Compound	Space group	Case	Method	Lattice thermal conductivity (κl) along [100] [W/(m·K)]	κ_lat (b axis) [W/(m·K)]	Phonon thermal conductivity parallel to c [W/(m·K)]
CaMgP2O7	P-1	at 300 K	r²SCAN	2.2	2.4	1.9